formula; symmetry; functional; result
Co2NiPAs2; No. 36; PBE; volume of the unit cell (Z = 4) 319.0 Å³
calcium aluminum oxide CaAl4O7; No. 15; vdW-DF-cx; "volume of the unit cell 601.0 Å³; number of formula units Z 4; volume per atom 12.52 Å³"
sodium lanthanum zirconium oxide NaLaZr2O6; No. 146; r²SCAN; volume of the unit cell (hexagonal axes, 30 atoms) 407.6 Å³
Nb3V3Fe2; Fmmm; PBEsol; volume of the unit cell (32 atoms) 442.3 Å³
intermetallic YMg3Sn6; No. 11; r²SCAN; volume of the unit cell (20 atoms) 508.6 Å³
CsBeF3; Pnma; r²SCAN+rVV10; volume of the unit cell (Z = 4) 349.6 Å³
Cs2SeCl4; No. 139; r²SCAN+rVV10; volume of the unit cell (Z = 2) 508.6 Å³
SmMoO4Cl; No. 12; r²SCAN; "volume of the unit cell 507.4 Å³; number of atoms in the cell 28"
barium iridium oxide BaIrO3; No. 186; MACE-MPA-0 (machine-learned potential); "volume of the unit cell 151.9 Å³; number of atoms in the cell 10"
brannerite-type ZnV2O6; -; r²SCAN; "volume of the unit cell 197.3 Å³; number of atoms in the cell 18"
cesium potassium iodide Cs2KI3; No. 164; MS0; "volume of the unit cell 327.8 Å³; number of formula units Z 1; volume per atom 54.63 Å³"
HfRu2Ir2Ga3; P-4m2; r²SCAN+rVV10; "volume of the unit cell 114.4 Å³; number of atoms in the cell 8"